Calculated properties

## cubic Zn4P6N12Se [I-43m], p-type transport
HSE06+SOC results
Seebeck coefficient at 900 K and a carrier concentration of 1e+18 cm⁻³: 884 μV K⁻¹
Seebeck coefficient at 900 K and a carrier concentration of 1e+19 cm⁻³: 686 μV K⁻¹
Seebeck coefficient at 900 K and a carrier concentration of 1e+20 cm⁻³: 488 μV K⁻¹
Seebeck coefficient at 900 K and a carrier concentration of 1e+21 cm⁻³: 290 μV K⁻¹

## La2CuCrO6 [P-1]
r²SCAN+U results
net magnetic moment μ: 0.00 Bohr magnetons per atom

## trigonal Al3NP2 [P3m1], pressure: 10 GPa
PBEsol results
frequency of the lowest Γ-point optical mode (negative values denote imaginary frequencies): 65.38 cm⁻¹

## cubic Fr2RbScI6 [Fm-3m]
r²SCAN+rVV10 results
⟨q_Bader⟩(Fr): 0.87 e
⟨q_Bader⟩(Rb): 0.79 e
⟨q_Bader⟩(Sc): 1.82 e
⟨q_Bader⟩(I): -0.73 e

## La3NiIr [C2/m]
r²SCAN results
ρλ product along the least favorable axis: 29.6 ×10⁻¹⁶ Ω m²

## Ba2Zn2ClF7 [P21/m], electrons
r²SCAN+SOC results
highest power factor normalised by the relaxation time at 300 K: 3.1 ×10¹⁰ W/(m K² s)
highest power factor normalised by the relaxation time at 600 K: 8.5 ×10¹⁰ W/(m K² s)
highest power factor normalised by the relaxation time at 900 K: 15 ×10¹⁰ W/(m K² s)

## orthorhombic Ba2ScInS5 [Cmc2_1], T/K = 600
r²SCAN+rVV10 results
cubic-to-harmonic force ratio in percent at classical thermal displacements: 29
percentage contribution of four-phonon processes to the scattering of heat-carrying phonons: 11
coherence contribution to lattice thermal conductivity in percent: 19

## tetragonal YAg4Zn2 [I4/mmm]
r²SCAN results
⟨V_Bader⟩(Y): 16.0 Å³
⟨V_Bader⟩(Ag): 20.3 Å³
⟨V_Bader⟩(Zn): 14.7 Å³

## ordered Hf0.5Zr0.5O2 [Pc], lanthanum incorporated on the zirconium sublattice paired with carbon incorporated on the oxygen sublattice, ordered alloy structure
HSE06 results
net spin moment at charge +1: 0 Bohr magnetons
net spin moment at charge 0: 1 Bohr magnetons
net spin moment at charge -1: 0 Bohr magnetons
net spin moment at charge -3: 0 Bohr magnetons

## monoclinic Rb2YSbTe4 [P2/m]
GW (G0W0 from r²SCAN) results
calculated minimum direct band gap: 2.008 eV

## K6Co2O5 [P42/mnm]
PBEsol+DMFT at 600 K with no U on the anions, paramagnetic, at long wavelengths results
DMFT refractive index n in the long-wavelength limit: 1.883

## monoclinic K2Cd2OSe2 [C2/m], biaxial ε∥ = -3%, (010) plane
HSE06 results
frequency of the lowest Γ-point optical mode (negative values denote imaginary frequencies): 67.51 cm⁻¹

## Rb6Si10O23 [P-62m]
r²SCAN results
hull distance: 19 meV/atom
cohesion energy: 5.80 eV per atom
calculated density: 2.97 g/cc

## hexagonal LaCo3GeC [P6/mmm], NM calculation
r²SCAN results
E_f: -0.18 eV per atom

## monoclinic LuTi3C3 [Cc]
PBEsol results
average volume per atom: 12.4 Å^3/atom

## orthorhombic Pd4SnB [Cmc2_1]
r²SCAN results
principal EFG component Vzz at the Sn site: 16.7 ×10²¹ V/m²
asymmetry parameter η of the Sn EFG tensor: 0.16
principal EFG component Vzz at the B site: 0.41 ×10²¹ V/m²
asymmetry parameter η of the B EFG tensor: 0.40
magnitude of the B quadrupole coupling constant: 0.405 MHz
highest-frequency B NQR line: 0.208 MHz

## monoclinic RbYSiS4 [P2_1]
r²SCAN results
calculated density: 3.03 g/cc
energy relative to the most stable decomposition products: -41 meV/atom
cohesion energy: 4.71 eV per atom
experiment: RbYSiS4 (orthorhombic): density = 3.111 g/cm³ (single crystal, calculated from X-ray cell)

## Al2AsSb [I-42d]
PBEsol results
remark: without LO-TO splitting
top zone-centre optical mode: 358 cm⁻¹

## monoclinic BaSc(AsO4)2 [C2/m]
r²SCAN results
E_f: -2.17 eV per atom

## monoclinic LaY2Cu3O6 [C2/m]
MACE-MPA-0+D3(BJ) (machine-learned potential) results
bulk modulus B0: 120 GPa

## fcc Co(100) grown on tetragonal MnF2(100)
r²SCAN+rVV10 results
minimum distance across the interface d_min: 2.04 Å
interface dipole potential step ΔV: -0.96 eV

## CoAu2(CN)8·8H2O [P-1]
r²SCAN+rVV10 results
magnetic moment on the cobalt atom: 2.60 Bohr magnetons

## tetragonal NiRhGa2 [P4/mmm]
r²SCAN results
Fermi-level density of states: 0.35 per eV per atom

## Fm-3m Cu(111) on Pm-3m TmTl(111)
r²SCAN+rVV10 results
ideal work of separation (W_sep): 2.32 J m⁻²
minimum distance across the interface d_min: 2.63 Å
contact potential difference Φ(film) − Φ(substrate): 0.70 eV

## tetragonal WPt2Cu [P4/mmm]
SevenNet-l3i5 (machine-learned potential) results
remark: doubtful: it relaxed to a cell whose proportions differ from the given one's by over 8%
frequency of the lowest Γ-point optical mode (negative values denote imaginary frequencies): 88.18 cm⁻¹

## orthorhombic CH5FO4PSc [P2_12_12_1]
r²SCAN+rVV10 results
√⟨u²⟩ per Cartesian component for Sc at 298 K: 0.086 Å
√⟨u²⟩ per Cartesian component for H at 298 K: 0.214 Å
√⟨u²⟩ per Cartesian component for C at 298 K: 0.145 Å
√⟨u²⟩ per Cartesian component for P at 298 K: 0.098 Å
√⟨u²⟩ per Cartesian component for O at 298 K: 0.130 Å
√⟨u²⟩ per Cartesian component for F at 298 K: 0.120 Å

## orthorhombic Al5Ge [Cmmm]
r²SCAN+D3(BJ) results
calculated VBM–CBM gap: 0.00 eV

## orthorhombic Eu3Ag2In9 [Immm]
r²SCAN results
calculated VBM–CBM gap: 0.00 eV

## monoclinic Zr3Ni3PdAs4 [Pm]
r²SCAN results
E_f: -0.87 eV per atom

## orthorhombic CrIr [Pmma]
vdW-DF3-opt1 results
electronic DOS in a window of about ±0.2 eV centered on the Fermi energy: 0.874 states/eV per atom
avg. Fermi velocity vF: 3.898 10⁵ m/s

## trigonal Ti2Hf3WC3 [P3m1]
PBEsol results
frequency of the lowest Γ-point optical mode (negative values denote imaginary frequencies): 29.63 cm⁻¹
ab-plane electron-phonon resistivity at 300 K: 50.00 uOhm cm
c-axis electron-phonon resistivity at 300 K: 88.50 uOhm cm
electron-phonon coupling parameter: 0.444
electronic mean free path ℓ at 300 K: 4.200 nm

## monoclinic HI [C2/c]
r²SCAN+rVV10 shifted to the HSE06 gap results
n∞: 1.89
electronic dielectric constant: 3.56
real refractive index (589 nm): 1.94
Δn (long-wavelength limit): 0.267
Δn(589 nm): 0.304
Abbe number: 23